Computed values

Pd4Cu3Sb (space group Pmma) by r2SCAN -> energy above the convex hull 23 meV/atom, cohesion energy 4.07 eV/atom, N(EF) 0.32 per eV per atom, γ_band 6.08 mJ/(mol K²), D_calc 10.67 g/cm3, E_form (SOC) -0.239 eV/atom
Y2PtNi (space group P4/mmm) by PBEsol+DMFT -> γ 6.976 mJ/(mol K²)
HgAsP (space group P3m1) by r2SCAN+rVV10 -> Cv(50 K) 38.1 J/(mol K), Cv(100 K) 50.1 J/(mol K), Cv(200 K) 63.9 J/(mol K), Cv(298 K) 69.3 J/(mol K), Cv(600 K) 73.2 J/(mol K), Cv(1000 K) 74.4 J/(mol K)
Y2NiAu (space group Amm2) by r2SCAN -> energy above the convex hull 26 meV/atom, cohesion energy 4.72 eV/atom, N(EF) 0.59 per eV per atom, γ_band 5.60 mJ/(mol K²), D_calc 8.15 g/cm3, E_form (SOC) -0.665 eV/atom